Calculated properties

CdAsS3 (space group C2/m); r²SCAN+rVV10; unit cell volume (Z = 4): 460.8 Å³; volume per atom: 23.04 Å³
Mg₂PbHg₉S₆Te₆ (space group Cm, monoclinic); r2SCAN; unit cell volume: 1480 Å³; number of formula units Z: 2